crystal, symmetry, system, method, result
Y4CuSe3, Cmmm, -, r²SCAN, average atomic basin volume of yttrium from Bader analysis 16.4 Å3; average atomic basin volume of copper from Bader analysis 30.7 Å3; average atomic basin volume of selenium from Bader analysis 31.8 Å3
K2NaNbO4, I-4, -, r²SCAN, computed VBM–CBM gap 4.45 eV
cubic yttrium scandium phosphide (YSc3P3), "P213, no. 198", -, r²SCAN, formation energy from the elements -1.44 eV per atom
NaLaTi2O6, R3, -, r²SCAN, hole conductivity effective mass (directional harmonic mean) 2.476 mₑ
BaZn2As2, P-3m1, -1% biaxial strain in the (0001) plane, PET-OMAD-S (machine-learned potential), E(ε) − E(0) 1.551 meV per atom; mean in-plane stress σ_∥ (positive = tensile) -1.089 GPa
trigonal Cd2TeS, "P3m1, no. 156", -, r²SCAN+rVV10 and r²SCAN, frequency of the most intense IR-active phonon 208 cm-1; band strength A of the most intense IR absorption 412 km/mol; total integrated IR intensity 882 km/mol; max. polar LO freq. 288 cm-1
monoclinic Na5Mg2Tl4 intermetallic, "P2/m, no. 10", -, r²SCAN, real part of the relative permittivity at 633 nm -9.8; imaginary part of the dielectric constant at a wavelength of 633 nm 9.9
rhombohedral ordered Sr0.5Ca0.5Te(10-17), "R-3m, no. 166", "terminated by half a layer of Sr, with Te beneath, from the bulk band edges", HSE, E_vac − E_VBM 4.51 eV